YAlTe3 (space group Ama2) / r2SCAN and r2SCAN+rVV10 (remark: signs depend on the cell's orientation) / ions' part of the Pockels coefficient (r33) 1.35 pm/V / ions' part of the Pockels coefficient (r51) 0.10 pm/V / ions' part of the Pockels coefficient (r23) -1.01 pm/V / ions' part of the Pockels coefficient (r13) 0.74 pm/V / ions' part of the Pockels coefficient (r42) -0.37 pm/V
monoclinic ordered SnSe0.25S0.75 (space group Pm, no. 6) / r2SCAN and r2SCAN+rVV10 (remark: signs depend on the cell's orientation) / ions' part of the Pockels coefficient (r33) 3.04 pm/V / ions' part of the Pockels coefficient (r11) 2.60 pm/V / ions' part of the Pockels coefficient (r62) 1.67 pm/V / ions' part of the Pockels coefficient (r21) 1.63 pm/V / ions' part of the Pockels coefficient (r13) 1.35 pm/V / ions' part of the Pockels coefficient (r23) 0.75 pm/V